According to PET-MAD, harmonic, at constant volume, on a structure that the potential relaxed and DFT didn't, CrB-type TiB has a constant-volume heat capacity C_V at 298 K (MLIP, harmonic approximation) of 36.2 J/(mol K).

At the a learned potential, harmonic, at constant volume, on a structure that the potential relaxed and DFT didn't level, Li3PdHF2 in R3m shows a constant-volume heat capacity C_V at 298 K (MLIP, harmonic approximation) of 133.0 J/(mol K).

According to a learned potential, harmonic, at constant volume, on a structure that the potential relaxed and DFT didn't, KCu4Se4 in I4/m (element: K) has a constant-volume heat capacity C_V at 298 K (MLIP, harmonic approximation) of 215.1 J/(mol K).

At the a learned potential, harmonic, at constant volume, on a structure that the potential relaxed and DFT didn't level, Zn2GeSiN4 in Pc (element: Ge) shows a constant-volume heat capacity C_V at 298 K (MLIP, harmonic approximation) of 131.2 J/(mol K).

At the a learned potential, harmonic, at constant volume, on a structure that the potential relaxed and DFT didn't level, KCuHg2S3 in Cc (element: K) shows a constant-volume heat capacity C_V at 298 K (MLIP, harmonic approximation) of 163.8 J/(mol K).

At the a learned potential, harmonic, at constant volume, on a structure that the potential relaxed and DFT didn't level, cubic perovskite RbVF3 (element: V) shows a constant-volume heat capacity C_V at 298 K (MLIP, harmonic approximation) of 110.0 J/(mol K).

At the a learned potential, harmonic, at constant volume, on a structure that the potential relaxed and DFT didn't level, Cs3GeI3Br2 in Amm2 shows a constant-volume heat capacity C_V at 298 K (MLIP, harmonic approximation) of 221.4 J/(mol K).

At the a learned potential, harmonic, at constant volume, on a structure that the potential relaxed and DFT didn't level, Li6B3Sb in C2/m shows a constant-volume heat capacity C_V at 298 K (MLIP, harmonic approximation) of 194 J/(mol K).

At the a learned potential, harmonic, at constant volume, on a structure that the potential relaxed and DFT didn't level, PdZr3S6 in P31m shows a constant-volume heat capacity C_V at 298 K (MLIP, harmonic approximation) of 224 J/(mol K).

At the a learned potential, harmonic, at constant volume, on a structure that the potential relaxed and DFT didn't level, KNaAl2Si6O16 in Cm shows a constant-volume heat capacity C_V at 298 K (MLIP, harmonic approximation) of 406 J/(mol K).

According to a learned potential, harmonic, at constant volume, on a structure that the potential relaxed and DFT didn't, Cs2B4O7 in Fdd2 has a constant-volume heat capacity C_V at 298 K (MLIP, harmonic approximation) of 182 J/(mol K).

At the a learned potential, harmonic, at constant volume, on a structure that the potential relaxed and DFT didn't level, LiPdH in P-6m2 (element: Pd) shows a constant-volume heat capacity C_V at 298 K (MLIP, harmonic approximation) of 50.7 J/(mol K).

At the PET-MAD, harmonic, at constant volume, on a structure that the potential relaxed and DFT didn't level, NaRhIrAs2 in I-4m2 (element: Na) shows a constant-volume heat capacity C_V at 298 K (MLIP, harmonic approximation) of 118.5 J/(mol K).

At the a learned potential, harmonic, at constant volume, on a structure that the potential relaxed and DFT didn't level, TlCuS in P4/nmm (element: Cu) shows a constant-volume heat capacity C_V at 298 K (MLIP, harmonic approximation) of 72.0 J/(mol K).

At the PET-OMat, harmonic, at constant volume, on a structure that the potential relaxed and DFT didn't level, Mn5O8 in R-3m shows a constant-volume heat capacity C_V at 298 K (MLIP, harmonic approximation) of 246 J/(mol K).

At the a learned potential, harmonic, at constant volume, on a structure that the potential relaxed and DFT didn't level, GeSb2O5 in P21/c shows a constant-volume heat capacity C_V at 298 K (MLIP, harmonic approximation) of 149.6 J/(mol K).

At the PET-MAD, harmonic, at constant volume, on a structure that the potential relaxed and DFT didn't level, ThCl2F2 in C2/m shows a constant-volume heat capacity C_V at 298 K (MLIP, harmonic approximation) of 113.0 J/(mol K).

At the a learned potential, harmonic, at constant volume, on a structure that the potential relaxed and DFT didn't level, LiCu2P2 in I4/mmm (element: Li) shows a constant-volume heat capacity C_V at 298 K (MLIP, harmonic approximation) of 112.5 J/(mol K).

According to a learned potential, harmonic, at constant volume, on a structure that the potential relaxed and DFT didn't, Mg2Ir3Ge in P6_3/mmc has a constant-volume heat capacity C_V at 298 K (MLIP, harmonic approximation) of 141.6 J/(mol K).

At the a learned potential, harmonic, at constant volume, on a structure that the potential relaxed and DFT didn't level, YOBr in R-3m shows a constant-volume heat capacity C_V at 298 K (MLIP, harmonic approximation) of 65.1 J/(mol K).

At the PET-MAD, harmonic, at constant volume, on a structure that the potential relaxed and DFT didn't level, LiTaH4 in R-3m (element: H) shows a constant-volume heat capacity C_V at 298 K (MLIP, harmonic approximation) of 61.2 J/(mol K).

At the a learned potential, harmonic, at constant volume, on a structure that the potential relaxed and DFT didn't level, EuB2O3F2 in P31m shows a constant-volume heat capacity C_V at 298 K (MLIP, harmonic approximation) of 120.0 J/(mol K).

According to a learned potential, harmonic, at constant volume, on a structure that the potential relaxed and DFT didn't, SrCu2 in P6/mmm has a constant-volume heat capacity C_V at 298 K (MLIP, harmonic approximation) of 72.6 J/(mol K).

At the a learned potential, harmonic, at constant volume, on a structure that the potential relaxed and DFT didn't level, Li2CaBeN2 in R-3m shows a constant-volume heat capacity C_V at 298 K (MLIP, harmonic approximation) of 106.8 J/(mol K).